When the (0 0 1) face of YBi2Cu3O4Cl (P4mm) is calculated with r2SCAN meta-GGA (remark: on the second side of (001), next to Cu), the r2SCAN CO2(g) dissociative chemisorption barrier is 1.48 eV, the ETS(CO2 dissociation, r²SCAN) is 1.48 eV and the r2SCAN final-state (FS) energy of CO2 split into neighbouring adsorbates is 1.21 eV.